Simulation summary

DFT (r2SCAN) predicts that BaMg<sub>5</sub>Si<sub>3</sub> in Cmcm (at 600 K) has a κ<sub>L</sub> of 1.1 W m-1 K-1, a κ<sub>L</sub> (isotopically pure) of 1.1 W m-1 K-1, a phonon thermal conductivity κ<sub>ph</sub> in grains of size 100 nm of 1.0 W m-1 K-1, a phonon thermal diffusivity of 0.62 mm²/s, a C<sub>V</sub> per unit volume of 1.75 MJ/(m³ K) and a heat-capacity-weighted anharmonic phonon linewidth as a percentage of frequency of 7.3.

DFT (r2SCAN) predicts that open-framework silicon (Si24) in Cmcm (at 600 K) has a κ<sub>L</sub>,a of 40 W m-1 K-1, a lattice thermal conductivity κ<sub>l</sub> in the b direction of 22 W m-1 K-1 and a κ<sub>L</sub>,c of 26 W m-1 K-1.

r2SCAN+U gives ZnCoF<sub>6</sub> in R-3 (at 300 K) a κ<sub>L</sub>,a of 5.1 W m-1 K-1, a lattice thermal conductivity κ<sub>l</sub> in the b direction of 5.1 W m-1 K-1 and a κ<sub>L</sub>,c of 6.7 W m-1 K-1.

DFT (r2SCAN) gives RhSbO<sub>4</sub> in P2<sub>1</sub>/c (at 300 K) a κ<sub>L</sub>,a of 21 W m-1 K-1, a lattice thermal conductivity κ<sub>l</sub> in the b direction of 18 W m-1 K-1 and a κ<sub>L</sub>,c of 24 W m-1 K-1.

r2SCAN+U predicts that Sr<sub>3</sub>Ni<sub>2</sub>O<sub>5</sub> in Immm (at 600 K) has a κ<sub>L</sub>,a of 2.6 W m-1 K-1, a lattice thermal conductivity κ<sub>l</sub> in the b direction of 4.5 W m-1 K-1 and a κ<sub>L</sub>,c of 3.0 W m-1 K-1.

r2SCAN+rVV10 gives GeSiAsP in P3m1 (at 600 K) a κ<sub>L</sub>,a of 27 W m-1 K-1, a lattice thermal conductivity κ<sub>l</sub> in the b direction of 27 W m-1 K-1 and a κ<sub>L</sub>,c of 2.1 W m-1 K-1.

DFT (r2SCAN) predicts that Gd<sub>2</sub>HfO<sub>5</sub> in Pnma (at 600 K) has a κ<sub>L</sub> of 3.2 W m-1 K-1, a κ<sub>L</sub> (isotopically pure) of 3.2 W m-1 K-1, a phonon thermal conductivity κ<sub>ph</sub> in grains of size 100 nm of 2.4 W m-1 K-1, a phonon thermal diffusivity of 1.2 mm²/s, a C<sub>V</sub> per unit volume of 2.64 MJ/(m³ K) and a heat-capacity-weighted anharmonic phonon linewidth as a percentage of frequency of 5.4.

DFT (r2SCAN) gives AgScSnS<sub>4</sub> in Imma (at 600 K) a κ<sub>L</sub>,a of 1.2 W m-1 K-1, a lattice thermal conductivity κ<sub>l</sub> in the b direction of 1.1 W m-1 K-1 and a κ<sub>L</sub>,c of 1.1 W m-1 K-1.